DFT results

Fe1 Si2 Y2 (#12)
functional: r2SCAN
energy above hull: 23 meV/atom
cohesive energy: 5.15 eV/atom
states at Fermi level: 0.41 per eV per atom
unenhanced Sommerfeld coefficient: 4.90 mJ/(mol K²)
density: 4.95 g/cm³